Calculated properties

| formula | space group | method | result |
|---|---|---|---|
| BrSbSr | P21/m, no. 11 | r2SCAN+rVV10 | r2SCAN BTE mean free path Λ50 at 50% thermal conductivity accumulation at 300 K 9.1 nm; four-phonon (4ph) share of scattering among the phonons responsible for heat transport at 300 K from the Peierls–Boltzmann equation in r2SCAN 15.8 % |
| NO3Zr8 | C2/m, no. 12 | r²SCAN | r2SCAN BTE mean free path Λ50 at 50% thermal conductivity accumulation at 300 K 68.2 nm; four-phonon (4ph) share of scattering among the phonons responsible for heat transport at 300 K from the Peierls–Boltzmann equation in r2SCAN 3.8 %; lattice thermal conductivity enhancement on isotopic purification at 300 K (r2SCAN) 4.53 % |